DFT results

compound & space group & case & theory & remark & result \\
\hline
o-hafnium dioxide & Pca2$_{1}$, #29 & pair made of a substitutional silicon impurity at the hafnium site and a substitutional tantalum impurity at the hafnium site & HSE06 & the host may rearrange around Si_Hf–Ta_Hf(+3) & binding energy (positive if they attract) (Si_Hf(+1) + Ta_Hf(+1) + h⁺ → Si_Hf–Ta_Hf(+3)) 0.25 eV \\
BaPt$_{2}$Ga$_{2}$ & I4/mmm, #139 & substitutional potassium impurity at the barium site, 1 out of 5 & r2SCAN & - & lattice constant a 4.397 Å; lattice constant c 10.94 Å; mean distance from the doped site to its 16 nearest neighbours 3.457 Å; change in volume per atom -1.092 % \\
Re$_{8}$CuBe$_{5}$ & P4/mmm, #123 & - & Meep, on r²SCAN & - & wire-grid extinction ratio at 365 nm 48.6 dB; wire-grid transmittance at 365 nm 59 % \\
lanthanum oxyorthosilicate & C2/c, #15 & substitutional nitrogen impurity at the oxygen site, site (0.2, 0.44, 0.43), multiplicity 8, Wyckoff letter f & r²SCAN with HSE06 band edges & - & zero phonon line (electron capture at charge 0) 3.38 eV; relaxation energy (electron capture at charge 0) 1.22 eV; mean phonon energy (electron capture at charge 0) 59 meV; lower bound on the Huang Rhys factor (electron capture at charge 0) 20.7; emission peak if radiative (electron capture at charge 0) 2.17 eV \\
FeTlO3 & R-3 & +2.25% shear strain between [1-100] and [11-20] & LDA & - & calculated band gap 0.00 eV \\
Mg$_{4}$ZrTa$_{3}$N$_{8}$ & R$\bar{3}$m, #166 & - & r2SCAN & - & formation energy -1.34 eV per atom \\
BaNi2Si & Pmmn & - & HSE06 & - & bulk modulus 67 GPa \\
RbCaSbS$_{4}$ & P2$_{1}$/m, #11 & - & r²SCAN+rVV10 & - & volume 28.4 Å³ per atom \\
ScTe$_{2}$ & Immm, #71 & - & PBEsol with spin–orbit coupling & - & superconducting gap 0.039 meV; London penetration depth 64 nm; coherence length 2300 nm; Sommerfeld coefficient with phonon enhancement 3.5 mJ/(K² mol of formula units); states of both spins at Fermi level 0.35 per eV per atom; plasma energy 3.7 eV \\
CuBO$_{2}$ & I$\bar{4}$2d, #122 & substitutional magnesium impurity at the copper site & HSE06 & - & transition level above valence band (+1/0) 2.84 eV; transition level below conduction band (+1/0) 0.07 eV \\
SrAs$_{2}$O$_{4}$ & C2, #5 & (100) slab, 2 As termination above 2 O & r²SCAN+rVV10 & - & cleavage energy 13.4 meV/Å²; tensile surface stress averaged over directions 0.0 N/m \\
Fm$\bar{3}$m Ag(100) grown on Fm$\bar{3}$m RbF(100) & - & - & r²SCAN+rVV10 & this method failed a lab check: work of separation & work of separation 0.334 J/m² \\
Cd4TeSe3 & R3m & at 300 K & r²SCAN+rVV10 & - & cubic forces at classical thermal displacements percent of harmonic 24; four phonon percent of heat carrying phonons scattering 33; tunnelling percent of conductivity 4 \\
SiSe2 & Ibam & at 6 GPa & rVV10 & - & calculated smallest direct gap 1.341 eV \\
Ca$_{5}$MgSe$_{6}$ & P$\bar{6}$2m, #189 & - & PBEsol & - & formation energy -1.76 eV per atom \\
4H-aluminum nitride & P6$_{3}$mc, #186 & vacant nitrogen site, at (0, 0, 0.31), Wyckoff 2a & DD-RSH-CAM & - & transition level below conduction band (0/-1) 0.99 eV; transition level above valence band (-1/-2) 6.17 eV; transition level below conduction band (-1/-2) 0.16 eV \\
VNiB & Cmcm, #63 & - & r2SCAN & - & colour CIELAB (L*) 80; colour CIELAB (a*) -1; colour CIELAB (b*) -2; colour CIELAB (C*) 2 \\
Er5Sb3 & P63/mcm & - & r²SCAN+rVV10 & - & highest phonon frequency 178 cm-1; mean phonon frequency 107 cm-1; Debye temperature of the mean phonon frequency 206 K; widest phonon gap 0 cm-1; zero point energy 20.0 meV/atom; isochoric specific heat at 298 K 0.162 J/(g K) \\
ZrSe2I2 & C2/m & - & r²SCAN+rVV10 & - & energy above hull 0.0 meV/atom; cohesive energy 3.89 eV/atom; density 5.12 g/cm³; formation energy with spin-orbit coupling -1.027 eV/atom \\
BaP$_{2}$ & P2$_{1}$/c, #14 & vacant barium site, Wyckoff 2a (0, 0, 0), at the chemical potential limit that most favors the defect & r²SCAN+rVV10 with HSE06 band edges & - & formation energy with Fermi level at valence band top (charge -2) 2.53 eV \\
Ba3In2O6 & I4/mmm & +2% uniaxial strain along [110] & MACE-MPA-0 (machine-learned potential) & - & energy relative to the unstrained cell 3.145 meV/atom; uniaxial stress, positive in tension 2.760 GPa \\
SrGa$_{2}$SnO$_{6}$ & R$\bar{3}$, #148 & - & r2SCAN & - & electron density of states mass 0.36 m_e; effective density of conduction states at 300 K 5.5e+18 per cm³; distance to the next conduction band 3.32 eV; hole mass 4.0 m_e; hole density of states mass 20 m_e; effective density of valence states at 300 K 2.3e+21 per cm³ \\
Y$_{3}$RhB$_{7}$ & Cmcm, #63 & - & r2SCAN & - & mean interband ε2 from 800 to 2500 nm 23 \\
LaPd2SiP & I4mm & - & r2SCAN & - & resistivity times mean free path along worst axis 16.7 ×10⁻¹⁶ Ω m² \\
CsRbNpCl$_{6}$ & P$\bar{3}$1c, #163 & - & r²SCAN+rVV10 & - & hole mass (along c) 13 m_e \\
Pd$_{5}$HgSe & P4/mmm, #123 & substitutional chlorine impurity at the selenium site, 1 out of 4 & r²SCAN+SOC & - & density of states within about 0.4 eV of the Fermi level 0.431 states/eV per atom \\
SnCd$_{4}$Se$_{5}$ & I$\bar{4}$, #82 & biaxial ε$_{∥}$ = +3%, (001) plane & r2SCAN & - & strain normal to the (001) plane -4.825 % \\
NbFeP & Pnma, #62 & (210) slab, P termination above Nb & r2SCAN & - & tensile surface stress averaged over directions 3.1 N/m \\
KPtO$_{6}$I & P312, #149 & biaxial ε$_{∥}$ = +1.5%, (11$\bar{2}$0) plane & HSE06+BSE & - & energy of the lowest bright exciton 3.183 eV \\
VMn$_{2}$Ir & Fm$\bar{3}$m, #225 & - & r2SCAN & - & interband ε2 (0.5 eV) 32; interband ε2 (0.75 eV) 22; interband ε2 (1 eV) 25; interband ε2 (1.25 eV) 21; interband ε2 (1.5 eV) 14; interband ε2 (2 eV) 28 \\
PZT 50/50 & I4mm, #107 & - & r2SCAN & - & electrons per atom (filled shells, Ti 3d) 1.9; band centre from the valence band top (filled shells, Ti 3d) -3.42 eV; electrons per atom (filled shells, O 2p) 4.9; band centre from the valence band top (filled shells, O 2p) -2.51 eV \\
NaPbB5O9 & P21/c & F on O's site, site 4e at 0.33 0.65 0.07 & HSE06 & further charges may be stable & transition level above valence band (+1/0) 4.46 eV; transition level below conduction band (+1/0) 1.49 eV; transition level above valence band (0/-1) 4.87 eV; transition level below conduction band (0/-1) 1.07 eV \\